First-principles data

- Ti$_{2}$CSb (P6$_{3}$/mmc): TM volume of the conventional unit cell (8 atoms) 117.2 Å³
- PtAsS (P2$_{1}$3): GGA-PBEsol conventional cell volume 209.5 Å³, number of atoms in the cell 12, volume per atom 17.46 Å³